Calculated properties

Within PET-MAD-S 1.6 (machine-learned potential), Y3ZnAl2 (P4/mmm) is found to have a unit-cell volume of 139.2 Å³ and a number of formula units Z of 1.
Ba3ZrO5 (Immm) was studied in HSE06, where its volume of the conventional unit cell equals 323.5 Å³, its number of atoms in the cell equals 18 and its volume per atom equals 17.97 Å³.